lithiated spinel LiTiO₂ was studied in r²SCAN, where its total magnetic moment equals 0.00 μB/formula unit.

Fe₂Co₃Ge (space group P3̄m1) was studied in PBEsol+SOC, where its net magnetic moment equals 9.68 μB per formula unit.